When Mn17Fe13O40 in P-1, No. 2 is calculated with r²SCAN+U, the unit-cell volume (Z = 1) is 779.1 Å³.